Computed values

Formula & Symmetry & Functional & Result \\
\hline
In$_2$Zn & I4/mcm & PBEsol & conventional cell volume (Z = 4) 259.5 Å³ \\
Pt$_3$S$_8$ & R$\bar{3}$ & PBEsol & volume of the unit cell (hexagonal axes, 33 atoms) 582.7 Å³ \\
Hg$_3$As$_4$O$_{12}$I$_2$ & P$\bar{1}$ & r²SCAN+rVV10 & volume of the unit cell 344.0 Å³; number of formula units Z 1 \\
Zr$_{12}$CsGe$_{12}$Sb$_8$Te$_4$ & I4/mmm & r²SCAN+rVV10 & volume of the conventional unit cell 1637 Å³; number of formula units Z 2 \\